Calculated properties

According to r²SCAN+rVV10, ordered Hg0.5Zn0.5As2 in F222 has a magnetic moment of 0.0 μB per atom.

According to r²SCAN+U, trirutile FeTa2O6 (at 300 K) has a κ_L of 6.5 W m-1 K-1, a lattice thermal conductivity without isotope scattering of 6.6 W m-1 K-1, a κ_ph with boundary scattering for 100 nm grains of 4.6 W m-1 K-1, a thermal diffusivity of the lattice of 2.4 mm²/s, a heat capacity at constant volume (C_v) of 2.73 MJ/(m³ K) and a heat-capacity-weighted phonon–phonon linewidth in per cent of frequency of 3.1.

According to r²SCAN with HSE06 band edges, Hf3Ge2 on Ge(111) has an electron Schottky barrier of 0.40 eV and a hole Schottky barrier of 0.25 eV.

At the r²SCAN level, Hf3P2 in Pnma shows a formation energy from the elements of -1.3 eV per atom.

According to r²SCAN+rVV10, C10H5FN2 in P-1 has an elastic modulus c11 of 23.8 GPa, an elastic modulus c12 of 7.1 GPa, an elastic modulus c13 of 12.3 GPa, an elastic modulus c22 of 16.4 GPa, an elastic modulus c23 of 9.7 GPa and an elastic modulus c33 of 32.4 GPa.

According to r²SCAN, VNi2Ir in I-4m2 (remark: metallic, and in good metals electrons carry most of the heat) has a bulk modulus divided by modulus of rigidity of 2.27, a longitudinal wave velocity of 5.88 km s⁻¹, a transverse speed of sound of 3.10 km s⁻¹, an average speed of sound of 3.47 km s⁻¹, a Debye temperature of 451 K and a κ_min of 1.3 W m-1 K-1.

At the r²SCAN level, BiSc6O12 in R-3 shows a Bader partial charge averaged over Bi sites of 2.66 e, a Bader partial charge averaged over Sc sites of 2.12 e and a Bader partial charge averaged over O sites of -1.28 e.

According to r²SCAN+rVV10, Fr2AgGaCl6 in Fm-3m has a formation energy from the elements of -1.7 eV per atom.